Compound; Symmetry; Theory; Remark; Result
lead titanium tin selenide (PbTi₂SnSe₆); P4/mmm, #123; MACE-MPA-0 (machine-learned potential); -; "volume of the conventional unit cell 244.3 Å³; number of atoms in the cell 10"
Cs4AtBr3; Cmmm; r2SCAN+rVV10; -; "volume of the conventional unit cell (16 atoms) 804.5 Å³; volume per atom 50.28 Å³"
indium gallium antimonide (InGaSb₂); P3m1, #156; PET-OMat-S (machine-learned potential); -; volume of the conventional unit cell (4 atoms) 133.5 Å³
hafnium molybdenum nitride (HfMoN₂); P3̄m1, #164; GGA-PBEsol; -; volume of the conventional unit cell (4 atoms) 42.67 Å³
Ba₂NiZn₂ intermetallic; R3̄m, #166; r²SCAN; -; volume of the conventional unit cell (hexagonal axes, 15 atoms) 453.0 Å³
K3Ta2AsS11; Cc; BLYP; it relaxed far from the starting structure; "volume of the conventional unit cell 2005 Å³; number of formula units Z 4"
α-Al2O3; R-3c; r2SCAN+rVV10; -; "volume of the conventional unit cell (hexagonal axes) 253.8 Å³; number of formula units Z 6; volume per atom 8.460 Å³"
Pt₂CdZn intermetallic; P4/mmm, #123; GGA-PBEsol; -; "volume of the conventional unit cell 61.06 Å³; number of atoms in the cell 4"